Computed values

Q: What does r²SCAN give for U2Co3Si (P6_3/mmc)?
A: The σ_abs/V for a small spherical nanoparticle in water at λ = 400–700 nm is 9.4 μm²/μm³ and the σ_abs/V for a small spherical nanoparticle in water at λ = 700–1350 nm is 2.7 μm²/μm³.

Q: What does r²SCAN give for ordered Ni3Ga0.5Al0.5 (P4/mmm)?
A: The σ_abs/V for a small spherical nanoparticle in water at λ = 400–700 nm is 17 μm²/μm³ and the σ_abs/V for a small spherical nanoparticle in water at λ = 700–1350 nm is 3.0 μm²/μm³.

Task: estimate the r²SCAN result for ordered Ba2.5Ca0.5Mg2 (P4/mmm).
Answer: σ_abs/V for a small spherical nanoparticle in water at λ = 400–700 nm 33 μm²/μm³ and σ_abs/V for a small spherical nanoparticle in water at λ = 700–1350 nm 11 μm²/μm³

Q: What does r²SCAN give for Nb5Rh4Zn (P4/mmm)?
A: The σ_abs/V for a small spherical nanoparticle in water at λ = 400–700 nm is 10 μm²/μm³ and the σ_abs/V for a small spherical nanoparticle in water at λ = 700–1350 nm is 4.7 μm²/μm³.

Q: What does r²SCAN give for ZrRu2Si2 (I4/mmm)?
A: The σ_abs/V for a small spherical nanoparticle in water at λ = 400–700 nm is 15 μm²/μm³ and the σ_abs/V for a small spherical nanoparticle in water at λ = 700–1350 nm is 6.8 μm²/μm³.

Task: estimate the r²SCAN result for MgCu6In (Amm2).
Answer: σ_abs/V for a small spherical nanoparticle in water at λ = 400–700 nm 25 μm²/μm³ and σ_abs/V for a small spherical nanoparticle in water at λ = 700–1350 nm 1.4 μm²/μm³

Q: What does r²SCAN+rVV10 give for SrGa2Sb2 (R-3m)?
A: The σ_abs/V for a small spherical nanoparticle in water at λ = 400–700 nm is 7.6 μm²/μm³ and the σ_abs/V for a small spherical nanoparticle in water at λ = 700–1350 nm is 1.2 μm²/μm³.

Q: What does r²SCAN+rVV10 give for BaEuCu2Sb2 (P-3m1)?
A: The σ_abs/V for a small spherical nanoparticle in water at λ = 400–700 nm is 15 μm²/μm³ and the σ_abs/V for a small spherical nanoparticle in water at λ = 700–1350 nm is 1.5 μm²/μm³.

Q: What does r²SCAN give for Sc3Ag2Zn7 (R-3m)?
A: The σ_abs/V for a small spherical nanoparticle in water at λ = 400–700 nm is 24 μm²/μm³ and the σ_abs/V for a small spherical nanoparticle in water at λ = 700–1350 nm is 5.0 μm²/μm³.

Task: estimate the r²SCAN result for Ba3Cu6Ga5 (Immm).
Answer: σ_abs/V for a small spherical nanoparticle in water at λ = 400–700 nm 23 μm²/μm³ and σ_abs/V for a small spherical nanoparticle in water at λ = 700–1350 nm 5.3 μm²/μm³

Q: What does r²SCAN give for Cs4RbAu2H (C2/m)?
A: The σ_abs/V for a small spherical nanoparticle in water at λ = 400–700 nm is 11 μm²/μm³ and the σ_abs/V for a small spherical nanoparticle in water at λ = 700–1350 nm is 20 μm²/μm³.

Task: estimate the r²SCAN result for Ta2Pt9In (P4/mmm).
Answer: σ_abs/V for a small spherical nanoparticle in water at λ = 400–700 nm 7.1 μm²/μm³ and σ_abs/V for a small spherical nanoparticle in water at λ = 700–1350 nm 2.8 μm²/μm³

Task: estimate the r²SCAN result for Pr2Co6Al19 (C2/m).
Answer: σ_abs/V for a small spherical nanoparticle in water at λ = 400–700 nm 11 μm²/μm³ and σ_abs/V for a small spherical nanoparticle in water at λ = 700–1350 nm 4.5 μm²/μm³

Q: What does r²SCAN give for ZrRuPtIn (F-43m)?
A: The σ_abs/V for a small spherical nanoparticle in water at λ = 400–700 nm is 10 μm²/μm³ and the σ_abs/V for a small spherical nanoparticle in water at λ = 700–1350 nm is 5.4 μm²/μm³.

Q: What does r²SCAN give for Sc4Rh7P6 (Im-3m)?
A: The σ_abs/V for a small spherical nanoparticle in water at λ = 400–700 nm is 12 μm²/μm³ and the σ_abs/V for a small spherical nanoparticle in water at λ = 700–1350 nm is 4.2 μm²/μm³.

Q: What does r²SCAN give for YMg5Cu2 (Immm)?
A: The σ_abs/V for a small spherical nanoparticle in water at λ = 400–700 nm is 19 μm²/μm³ and the σ_abs/V for a small spherical nanoparticle in water at λ = 700–1350 nm is 4.1 μm²/μm³.